According to r2SCAN+rVV10 with HSE06 band edges, the Fm-3m KBr (100)/P63/m AcBr3 (11-20) heterojunction has a ΔE_v (KBr relative to AcBr3) of -0.181 eV and a ΔE_c (KBr relative to AcBr3) of 0.406 eV.
According to r²SCAN, the (101) surface of Ca2Al(SO4)2ClF2·4H2O in I4/m (ending in half a plane of Cl over H) has a displacement of surface chlorine atoms away from the middle of the slab of -0.10 Å.
At the r²SCAN level, the (001) Ti4NiC2 surface in Cmcm (no spin) shows a surface formation energy of 2.44 J/m².
According to r²SCAN, Sc4Rh3Al in P4/mmm has an elastic constant C11 of 194 GPa, an elastic constant C12 of 82.9 GPa, an elastic constant C13 of 109 GPa, an elastic constant C33 of 152 GPa, an elastic constant C44 of 65.4 GPa and an elastic constant C66 of 41.4 GPa.
At the r²SCAN level, a randomly mixed alloy of ZrxHf1−xCuSi2 (x = 0.25) in P4/nmm shows a mixing energy of 0.3 meV per atom, a regular solution parameter Ω of 0.006 eV per shared site, a mass density of 7.57 g/cm³ and a departure of the cell volume from Vegard's law (positive if larger) of -0.1 %.
At the r2SCAN+rVV10 with HSE06 band edges level, a film of Fm-3m VN (100) on R-3m LiCoO2 (10-14) (remark: this method failed a lab check: a barrier's change between two metals on one substrate) shows an E_c − E_F at the interface of 1.21 eV and an E_F − E_v at the interface of 3.05 eV.
At the r²SCAN level, La2Pt4GaGe3 in P-4m2 shows a real part of the dielectric constant at a wavelength of 633 nm of -3.1 and an imaginary relative permittivity (2nk) at 633 nm of 11.
At the r²SCAN level, La2Rh3InGe4 in P-4m2 shows an EFG V_zz (La) of 4.51 ×10²¹ V/m², an EFG asymmetry (La) of 0.67, a magnitude of the La quadrupole coupling constant of 22.5 MHz, a highest nuclear quadrupole resonance frequency of lanthanum of 4.59 MHz, an EFG V_zz (In) of -4.18 ×10²¹ V/m² and an EFG asymmetry (In) of 0.00.
At the r²SCAN level, the (011) surface of Pt2Mo-type MoNi2 in Immm (ending in Ni over Mo) shows a work function φ of 5.06 eV.
At the r2SCAN+U level, InWO4 in P21/c shows an rms vibrational amplitude of indium along a single axis at T = 298 K of 0.069 Å, an rms vibrational amplitude of tungsten along a single axis at T = 298 K of 0.057 Å and an rms vibrational amplitude of oxygen along a single axis at T = 298 K of 0.077 Å.
At the r2SCAN+U+rVV10 level, UVCl6 in C2/m shows a ΔE_hull of 49 meV per atom, a mass density of 4.01 g/cm³ and a DFT+SOC formation energy of -1.884 eV atom⁻¹.
According to r²SCAN, Ca4MgAg in P4/mmm has a real part of the dielectric constant at a wavelength of 633 nm of -9.6 and an imaginary relative permittivity (2nk) at 633 nm of 4.1.